1. Mo₃N₅Ta₂ (P-6m2): AM05 cell volume (Z = 1) 101.5 Å³
2. Bi₃O₆Sr (R-3): PBEsol unit cell volume (hexagonal axes) 990.0 Å³, number of atoms in the cell 60
3. NiSb₂Sr₂ (C2/m): r2SCAN+rVV10 unit cell volume (Z = 4) 575.6 Å³
4. Hf2NiIr (Fm-3m): r2SCAN unit cell volume (Z = 4) 266.0 Å³
5. Ge₄PbSi₄Sn₃ (P1): PBEsol cell volume V 306.8 Å³, number of atoms in the cell 12
6. GdInZn₂ (Pmma): r2SCAN unit-cell volume 163.9 Å³, number of atoms in the cell 8
7. NbO₆Pb₂Zr (P4/mmm): PBE conventional cell volume 141.6 Å³, number of atoms in the cell 10, volume per atom 14.16 Å³
8. BaAl2H2 (P-3m1): r2SCAN unit cell volume (5 atoms) 93.60 Å³, volume per atom 18.72 Å³
9. InIrO₄ (Cmmm): PBEsol unit cell volume (Z = 2) 142.3 Å³
10. GeSi9 (I-4m2): PBEsol unit cell volume 406.0 Å³, number of formula units Z 2, volume per atom 20.30 Å³
11. dinickel silicide (Fm-3m): PBE cell volume V 150.5 Å³, number of atoms in the cell 12
12. Hf4ZrN5 (R-3m): PET-MAD-S 1.6 (machine-learned potential) volume of the unit cell (hexagonal axes) 352.2 Å³, number of atoms in the cell 30
13. cubic perovskite monostrontium ruthenate: PBEsol (remark: doubtful) cell volume V 59.66 Å³, number of atoms in the cell 5, volume per atom 11.93 Å³
14. CaMg₃ (P6₃/mmc): PET-OMAD-S (machine-learned potential) conventional cell volume 208.1 Å³, number of atoms in the cell 8
15. ordered TiSe₁.₂₅Te₀.₇₅ (P3m1): rVV10 volume of the conventional unit cell 298.3 Å³, number of atoms in the cell 12
16. FeNbNi (Pma2): PBEsol cell volume V 149.8 Å³, number of atoms in the cell 12, volume per atom 12.49 Å³